{"formula": "TaSi₂/ZnSe(110) stack", "xc": "r²SCAN with HSE06 band edges", "remark": "this method failed a lab check: a barrier's change between two contacts on one III–V crystal; this method failed a lab check: a barrier's change between two nitrides or other such compounds on Si or Ge", "n-type Schottky barrier height [eV]": 0.94, "p-type Schottky barrier height [eV]": 1.35}
{"formula": "1L-MoSe₂/Td-WTe₂ interface", "xc": "r²SCAN+rVV10 with HSE06 band edges", "remark": "this method failed a lab check: a barrier's change between two contacts, against spectra", "n-type Schottky barrier height [eV]": 0.855, "p-type Schottky barrier height [eV]": 0.95}
{"formula": "cubic CaO(100) with a cubic Pd(111) overlayer", "xc": "r²SCAN+rVV10 with HSE06 band edges", "remark": "this method failed a lab check: a barrier's change between two metals on one substrate", "n-type Schottky barrier height [eV]": 2.89, "p-type Schottky barrier height [eV]": 2.42}
{"formula": "monolayer PtSe2 on TaN(110)", "xc": "r²SCAN+rVV10 with HSE06 band edges", "remark": "the sheet didn't stay whole; this method failed a lab check: a barrier's change between two contacts, against spectra", "n-type Schottky barrier height [eV]": 1.386, "p-type Schottky barrier height [eV]": 0.355}
{"formula": "amorphous Sr0.8Mg0.2O1 on GaN", "xc": "r²SCAN with hybrid band edges", "remark": "a learned potential made the glass; this method failed a lab check: barrier for electrons", "conduction band offset (insulator minus the semiconductor) [eV]": 1.20}
{"formula": "rhombohedral B(101̄1) with a cubic Pt(111) overlayer", "xc": "r²SCAN+rVV10 with HSE06 band edges", "remark": "this method failed a lab check: a barrier's change between two metals on one substrate", "n-type Schottky barrier height [eV]": 1.70, "p-type Schottky barrier height [eV]": 0.355}
{"formula": "trigonal Ba₃MgNb₂O₉(011̄1) with a cubic Co₂FeGa(100) overlayer", "xc": "r²SCAN+rVV10 with HSE06 band edges", "remark": "this method failed a lab check: a barrier's change between two metals on one substrate", "n-type Schottky barrier height [eV]": 1.08, "p-type Schottky barrier height [eV]": 3.18}
{"formula": "TiO₂(110) [P4₂/mnm] with an orthorhombic TiSi(001) overlayer", "xc": "r²SCAN+rVV10 with HSE06 band edges", "remark": "this method failed a lab check: a barrier's change between two metals on one substrate", "n-type Schottky barrier height [eV]": 0.404, "p-type Schottky barrier height [eV]": 2.97}
{"formula": "Hf2Ga on GaN(0001)", "xc": "r²SCAN with HSE06 band edges", "remark": "this method failed its lab check", "n-type Schottky barrier height [eV]": 1.45, "p-type Schottky barrier height [eV]": 1.70}
{"formula": "Ti3Au on CdTe(001)", "xc": "r²SCAN with HSE06 band edges", "remark": "this method failed its lab check", "n-type Schottky barrier height [eV]": 0.37, "p-type Schottky barrier height [eV]": 0.87}
{"formula": "1L-GeS/TiS₂ interface", "xc": "r²SCAN+rVV10 with HSE06 band edges", "remark": "this method failed a lab check: a barrier's change between two contacts, against spectra", "n-type Schottky barrier height [eV]": 2.151, "p-type Schottky barrier height [eV]": 0.249}
{"formula": "Fd-3m Bi2Ru2O7(100) on Pbca HfO2(010)", "xc": "r²SCAN+rVV10 with HSE06 band edges", "remark": "this method failed a lab check: a barrier's change between two metals on one substrate", "n-type Schottky barrier height [eV]": 2.53, "p-type Schottky barrier height [eV]": 3.48}